Q: What does PET-OMat-S (machine-learned potential) give for LaYNi₄Ga₂ (P6̄m2)?
A: The cell volume (8 atoms) is 139.0 Å³.